Zn4RhNi (I4/mmm); r2SCAN; phonon resistivity ρ$_{ph}$ perpendicular to c at room temperature 6.911 μΩ-cm; phonon-induced electrical resistivity in the c direction at room temperature 14.42 μΩ-cm; total EPC strength λ 0.295; electron mean free path λ (300 K) 14.09 nm
ordered Sr$_{1.5}$Ca$_{0.5}$HgGe (P$\bar{4}$m2); HSE06 (remark: doubtful: the gap is so narrow that the bands may be inverted); hole effective mass (harmonic mean over directions) 0.053 m_e
I4/mmm Ba2SnO4(001) on P63/mmc MoSe2(0001); r2SCAN+rVV10; separation work 0.42 J m⁻²; shortest interfacial contact distance 3.43 Å; interfacial dipole -0.64 eV
CaK$_{3}$Cs$_{3}$Br$_{8}$ (R$\bar{3}$m); r2SCAN+rVV10; convex hull distance ΔE$_{hull}$ 38 meV atom⁻¹; cohesive energy per atom 3.33 eV/atom; density 3.16 g cm⁻³
VTl$_{3}$Li$_{3}$Cl$_{8}$ (R$\bar{3}$m); r2SCAN+U+rVV10; valence band effective density of states N$_{v}$ at room temperature 9.3e+20 cm^-3; splitting between the top valence band and the next same-spin band 0.00 eV; E$_{VBM}$ − E$_{VBM}$(opposite spin) 1.32 eV
OsK$_{2}$O$_{3}$ (P6$_{3}$/m); HSE06; largest absolute integrated magnetization in any Os atomic sphere 0.73 μB; largest absolute integrated magnetization in any O atomic sphere 0.18 μB
cubic HfO$_{2}$ (110) on top of X$_{1}$-La$_{2}$SiO$_{5}$ (100); r2SCAN+rVV10 with HSE06 band edges; VBO (HfO$_{2}$ relative to La$_{2}$SiO$_{5}$) 0.15 eV; CBO (HfO$_{2}$ relative to La$_{2}$SiO$_{5}$) -0.66 eV
Ga$_{6}$RhCo$_{5}$ (Cmmm); r2SCAN; density of states at the Fermi level 0.28 per eV per atom
InLi$_{5}$O$_{4}$ (P2/m); r2SCAN shifted to the HSE06 gap; threshold energy for direct absorption of 1 per micrometer 5.21 eV; calculated absorption onset energy minus bandgap 0.22 eV; threshold energy for direct absorption of 10 per micrometer 5.61 eV; direct-transition absorption coefficient α(589 nm) 0.00 per μm; limiting efficiency of a 0.5-micrometre-thick solar cell based on the direct absorption spectrum 0.0 %
PtAgAsO$_{6}$ (P$\bar{3}$1c); r2SCAN; density of states at the Fermi level 0.28 per eV per atom
MgAl2SiN4 (Pc); r2SCAN; calculated E$_{g}$ 4.62 eV
BaPd5Al2 (Immm); r2SCAN; average volume of barium atoms by Bader partitioning 24.4 Å³; average volume of palladium atoms by Bader partitioning 21.8 Å³; average volume of aluminum atoms by Bader partitioning 7.1 Å³